First-principles data

compound & symmetry & functional & result \\
\hline
CaLaNi6Pd2B2 & P6/mmm & r²SCAN & mean Bader charge (Ca) 1.34 e; mean Bader charge (La) 1.52 e; mean Bader charge (Ni) -0.19 e; mean Bader charge (Pd) -0.58 e; mean Bader charge (B) -0.29 e \\
Ba3TaNb4O15 & P4/mbm & r²SCAN & mean Bader charge (Ba) 1.63 e; mean Bader charge (Ta) 3.04 e; mean Bader charge (Nb) 2.81 e; mean Bader charge (O) -1.28 e \\
HfWMn2 & P4/mmm, tetragonal & r²SCAN & mean Bader charge (Hf) 1.21 e; mean Bader charge (W) 0.04 e; mean Bader charge (Mn) -0.63 e \\
MnCoAs & Pnma, orthorhombic & r²SCAN & mean Bader charge (Mn) 0.87 e; mean Bader charge (Co) -0.04 e; mean Bader charge (As) -0.83 e \\
SbPOF8 & P2_1/c, monoclinic & r²SCAN+rVV10 & mean Bader charge (Sb) 3.40 e; mean Bader charge (P) 3.99 e; mean Bader charge (O) -1.49 e; mean Bader charge (F) -0.74 e \\
K2AgAsO4 & I-4 & r²SCAN & mean Bader charge (K) 0.86 e; mean Bader charge (Ag) 0.62 e; mean Bader charge (As) 2.75 e; mean Bader charge (O) -1.27 e \\
Ba6Os2ON6 & R-3, rhombohedral & r²SCAN & mean Bader charge (Ba) 1.37 e; mean Bader charge (Os) 0.94 e; mean Bader charge (O) -1.44 e; mean Bader charge (N) -1.40 e \\
Cs2AgCuCl4 & Fddd, orthorhombic & r²SCAN+rVV10 & mean Bader charge (Cs) 0.87 e; mean Bader charge (Ag) 0.48 e; mean Bader charge (Cu) 0.61 e; mean Bader charge (Cl) -0.71 e \\
W2CoPt & I4/mmm, tetragonal & r²SCAN & mean Bader charge (W) 0.63 e; mean Bader charge (Co) -0.02 e; mean Bader charge (Pt) -1.23 e \\
Tl3Mn2CrSe6 & C2/m, monoclinic & r²SCAN & mean Bader charge (Tl) 0.54 e; mean Bader charge (Mn) 1.19 e; mean Bader charge (Cr) 1.26 e; mean Bader charge (Se) -0.88 e \\
Hg2CdTeSe2 & Cmc2_1, orthorhombic & r²SCAN+rVV10 & mean Bader charge (Hg) 0.38 e; mean Bader charge (Cd) 0.70 e; mean Bader charge (Te) -0.38 e; mean Bader charge (Se) -0.54 e \\
K2Na2HgP2 & R-3m, rhombohedral & r²SCAN+rVV10 & mean Bader charge (K) 0.74 e; mean Bader charge (Na) 0.81 e; mean Bader charge (Hg) -0.34 e; mean Bader charge (P) -1.39 e \\
Mg2IrPt & Fm-3m, cubic & r²SCAN & mean Bader charge (Mg) 1.62 e; mean Bader charge (Ir) -1.62 e; mean Bader charge (Pt) -1.62 e \\
GdY2PtAu2In3 & Amm2, orthorhombic & r²SCAN & mean Bader charge (Gd) 1.59 e; mean Bader charge (Y) 1.74 e; mean Bader charge (Pt) -1.63 e; mean Bader charge (Au) -1.77 e; mean Bader charge (In) 0.03 e \\
Ca3Ru2Ge4 & C2/m, monoclinic & r²SCAN & mean Bader charge (Ca) 1.38 e; mean Bader charge (Ru) -0.79 e; mean Bader charge (Ge) -0.64 e \\
Si2Te & Cmcm, orthorhombic & r²SCAN+rVV10 & mean Bader charge (Si) 0.25 e; mean Bader charge (Te) -0.50 e \\
Sr4GeAs4 & P-43n, cubic & r²SCAN+rVV10 & mean Bader charge (Sr) 1.43 e; mean Bader charge (Ge) 0.27 e; mean Bader charge (As) -1.50 e \\
Ti4Zn3 & P6/mmm, hexagonal & r²SCAN & mean Bader charge (Ti) 0.67 e; mean Bader charge (Zn) -0.89 e \\
Ba3Mg4Sn4 & Immm, orthorhombic & r²SCAN & mean Bader charge (Ba) 1.17 e; mean Bader charge (Mg) 1.37 e; mean Bader charge (Sn) -2.25 e \\
TaRh4Zn3 & P4/mmm, tetragonal & r²SCAN & mean Bader charge (Ta) 1.57 e; mean Bader charge (Rh) -0.70 e; mean Bader charge (Zn) 0.41 e \\
Ta3Al2Si4 & C2, monoclinic & r²SCAN & mean Bader charge (Ta) 0.48 e; mean Bader charge (Al) 1.13 e; mean Bader charge (Si) -0.93 e \\
Y5Ag4Zn & P4/mmm, tetragonal & r²SCAN & mean Bader charge (Y) 1.57 e; mean Bader charge (Ag) -1.59 e; mean Bader charge (Zn) -1.49 e \\
TiV6Al & Amm2, orthorhombic & r²SCAN & mean Bader charge (Ti) 0.88 e; mean Bader charge (V) -0.07 e; mean Bader charge (Al) -0.45 e \\
BaMg2Al & Cmcm, orthorhombic & r²SCAN & mean Bader charge (Ba) 1.09 e; mean Bader charge (Mg) 0.87 e; mean Bader charge (Al) -2.83 e \\
CrFe2 & P-3m1 & r²SCAN & mean Bader charge (Cr) 0.35 e; mean Bader charge (Fe) -0.18 e \\
magnesium tetrahydridoborate (Mg(BH4)2) & P4_2nm, tetragonal & r²SCAN & mean Bader charge (Mg) 1.74 e; mean Bader charge (B) 1.78 e; mean Bader charge (H) -0.66 e \\
Sr2MgNi16 & R3m, rhombohedral & r²SCAN & mean Bader charge (Sr) 1.30 e; mean Bader charge (Mg) 1.59 e; mean Bader charge (Ni) -0.26 e \\
C18H14BrN & P1, triclinic & r²SCAN+rVV10 & mean Bader charge (C) 0.03 e; mean Bader charge (H) 0.07 e; mean Bader charge (N) -1.31 e; mean Bader charge (Br) -0.10 e \\
PdAuZnAl & F-43m & r²SCAN & mean Bader charge (Pd) -0.96 e; mean Bader charge (Au) -1.42 e; mean Bader charge (Zn) 0.54 e; mean Bader charge (Al) 1.84 e \\
BiClF8 & P-1, triclinic & r²SCAN+rVV10 & mean Bader charge (Bi) 3.01 e; mean Bader charge (Cl) 1.48 e; mean Bader charge (F) -0.56 e \\
Tl2SbCl3F2 & P-1, triclinic & r²SCAN+rVV10 & mean Bader charge (Tl) 0.80 e; mean Bader charge (Sb) 1.94 e; mean Bader charge (Cl) -0.68 e; mean Bader charge (F) -0.76 e \\
Na6Mo10O33 & P-1, triclinic & r²SCAN & mean Bader charge (Na) 0.91 e; mean Bader charge (Mo) 2.79 e; mean Bader charge (O) -1.01 e \\